DFT results

r2SCAN meta-GGA predicts that ScCr2GeS6 [R3] has a plasma frequency of 0.99 eV, a rms Fermi velocity of 1.93 ×10⁵ m/s, a resistivity times mean free path of 107 ×10⁻¹⁶ Ω m², a lowest plasma frequency of 0.98 eV, a highest plasma frequency of 1.01 eV and a resistivity times mean free path along best axis of 98.6 ×10⁻¹⁶ Ω m².
r2SCAN+rVV10 gives C14H8O2N2Br2 [P-1] a quadrupole coupling size (N) of 3.49 MHz, a highest NQR line (N) of 3.03 MHz, a field gradient Vzz (Br) of 71.6 ×10²¹ V/m², a field gradient's asymmetry (Br) of 0.07, a quadrupole coupling size (Br) of 534 MHz and a highest NQR line (Br) of 267 MHz.
HSE06 hybrid DFT gives a (001)-oriented surface of ordered CuAlSe1.5S0.5 [C2] (terminated by Se over Al, from the bulk band edges) a surface electron affinity of 3.6 eV.
r2SCAN meta-GGA gives Mg2ScTi3S8 [R-3m] a nearest neighbours (Mg–S) of 2.42 Å, a nearest neighbours (Ti–S) of 2.50 Å and a nearest neighbours (Sc–S) of 2.57 Å.